Zr4MoN5 in R-3m | r2SCAN+rVV10 | DOS within ~0.2 eV of E_F 0.450 states/eV per atom
V3S2Se4 in No. 164, in the unit cell of Sn3S2Se4 | rVV10 | DOS within ~0.2 eV of E_F 1.281 states/eV per atom | spin polarization ratio near the Fermi energy 85.16 % | maximum local spin moment 1.443 μB
D03-ordered triiron aluminide | HSE06 | DOS within ~0.2 eV of E_F 0.602 states/eV per atom | spin polarization ratio near the Fermi energy -62.26 % | maximum local spin moment 2.974 μB [observed: ordered moment 2.14 μB (ordered bcc, for Fe, Fe site with eight Fe neighbours)]
1T-palladium disulfide in No. 164 | r²SCAN | DOS within ~0.2 eV of E_F 0.277 states/eV per atom | Fermi-surface average of v_F 3.923 10⁵ m/s
MgYZn4 in P6/mmm | WC | DOS within ~0.2 eV of E_F 0.513 states/eV per atom
hexagonal tungsten monocarbide, +1.5% [11-20] uniaxial strain | HSE06 | DOS within ~0.2 eV of E_F 0.092 states/eV per atom | E_strain 5.046 meV per atom | axial stress under uniaxial loading (tensile positive) 10.24 GPa
ZrAu intermetallic in No. 129 | TM | DOS within ~0.2 eV of E_F 0.525 states/eV per atom | Fermi-surface average of v_F 4.739 10⁵ m/s
ScPdCuSn intermetallic in No. 216, (110) facet, 9.1 Å thick film | r²SCAN | DOS within ~0.2 eV of E_F 0.445 states/eV per atom
terbium palladium carbide (TbPdC2) in No. 38, in the unit cell of TbNiC2 | PBEsol+U | DOS within ~0.2 eV of E_F 0.275 states/eV per atom | Fermi-surface average of v_F 4.181 10⁵ m/s | spin polarization ratio near the Fermi energy 18.67 % | maximum local spin moment 5.945 μB
lanthanum aluminum lead germanide (La2Al2Pb3Ge) in No. 156 | SG4 | DOS within ~0.2 eV of E_F 0.544 states/eV per atom
Ba2Sr3Pd intermetallic in No. 71, under biaxial strain of -2.4% in the (001) plane | r²SCAN | DOS within ~0.2 eV of E_F 0.854 states/eV per atom | E_strain 5.744 meV per atom | mean in-plane stress σ_∥ (positive = tensile) -0.781 GPa
Np2Rh2Al in P4/mbm | PBEsol | DOS within ~0.2 eV of E_F 2.429 states/eV per atom | spin polarization ratio near the Fermi energy 71.40 % | modulus of rigidity (Hill average) 29.97 GPa | VRH-averaged elastic modulus E 83.65 GPa | elastic constant C11 158.7 GPa | elastic constant C12 107.6 GPa